Calculated properties

Compound, Space group, Case, Functional, Remark, Result
Cs₃KNa₂As₂, #156, -, r2SCAN+rVV10, -, average Cs Bader charge 0.59 e; average K Bader charge 0.72 e; average Na Bader charge 0.75 e; average As Bader charge -2.00 e
ZrSnO₄, #65, interstitial P atom, "r2SCAN, against HSE06's band edges", -, "position of the defect's donor level below E_CBM 0.39 eV; acceptor level above the VBM 3.51 eV; trap depth of the deepest defect level, relative to the nearest band edge 1.35 eV"
MgHg2Cd2Se5, I-4m2, -, r2SCAN+rVV10, -, electron DOS mass mde 0.075 mₑ; effective density of states in the conduction band at 300 K 5.2e+17 cm⁻³; energy offset of the second conduction band from the first 2.02 eV; hole effective mass mh* 0.80 mₑ; hole density-of-states effective mass 1.8 mₑ; NV (300 K) 5.9e+19 cm⁻³
YZn2In2, I4/mmm, -, DFT-r2SCAN, -, formation energy -0.38 eV atom⁻¹
VCl₃, #2, -, r2SCAN+U+rVV10, -, 11 component of the elastic stiffness tensor in Voigt notation 62.2 GPa; 12 component of the elastic stiffness tensor in Voigt notation 21.0 GPa; 13 component of the elastic stiffness tensor in Voigt notation 4.7 GPa; 22 component of the elastic stiffness tensor in Voigt notation 62.0 GPa; 23 component of the elastic stiffness tensor in Voigt notation 5.3 GPa; 33 component of the elastic stiffness tensor in Voigt notation 25.7 GPa
AgNbO₃–KNb₀.₅Ta₀.₅O₃ heterointerface grown on AgNbO₃(001), -, -, a dielectric-dependent hybrid+SOC, -, valence band offset of AgNbO3 with respect to KNb0.5Ta0.5O3 0.878 eV; calculated energy gap of AgNbO₃ 2.263 eV; calculated energy gap of KNb0.5Ta0.5O3 3.363 eV
FrHBr₂, #15, -, r2SCAN+SOC, -, valence-band spin splitting Δv 0.00 meV; valence-band spin-splitting constant 0.00 eV Å; conduction band spin-splitting energy 0.00 meV; spin-splitting strength α in the conduction band 0.00 eV Å
amorphous Si82Al18 oxynitride with 23% N, -, -, r2SCAN with HSE06's shift, a learned potential made the glass, calculated optical gap E_opt from Tauc extrapolation 5.465 eV; refractive index (633 nm) 1.617